Calculated properties

| crystal | space group | system | theory | remark | result |
|---|---|---|---|---|---|
| CaO8S2Sn | P-3m1, No. 164 | - | DFT (r2SCAN) | - | ΔE(VB1–VB2) 0.80 eV |
| InMo4O6 | P4/mbm, No. 127 | - | DFT (r2SCAN) | - | atomic volume 12.2 Å³/atom |
| B12H18N2Na2 | P-3m1, No. 164 | electrons in the conduction band | HSE06+SOC | - | (S²σ/τ)_max at T = 300 K 2.9 ×10¹⁰ W/(m K² s); (S²σ/τ)_max at T = 600 K 7.9 ×10¹⁰ W/(m K² s); (S²σ/τ)_max at T = 900 K 14 ×10¹⁰ W/(m K² s) |
| La2Mn2Si2C | C2/m | - | DFT (r2SCAN) | - | ρ_calc 5.69 g/cc; energy above the convex hull of competing phases 30 meV per atom; cohesive energy E_c 5.01 eV atom⁻¹; total density of states (TDOS) at E_F 0.47 per eV per atom |
| KNiAl2(PO4)3·2H2O | C2/c, No. 15 | calculated at 300 K | r2SCAN+U | - | lattice thermal conductivity along the b axis within a single 100 nm grain 1.6 W/m-K; phonon thermal conductivity in the c direction inside one 100 nm grain 2.0 W/m-K |
| Cd2SiGeP4 | I-4 | - | DFT (r2SCAN) | - | CBM effective mass 0.26 m₀ |
| Ca2IrZn6 | P-3m1, No. 164 | (0001) slab, 6.0-Å-thick slab | optPBE-vdW | doubtful | electronic DOS in a window of about ±0.2 eV centered on the Fermi energy 0.563 states/eV per atom |
| R3m InSe(0001) on Pm-3m BaZrO3(100) | - | - | r2SCAN+rVV10 with HSE06 band edges | - | E_v(InSe) - E_v(BaZrO3) 0.64 eV; E_c(InSe) - E_c(BaZrO3) -2.92 eV |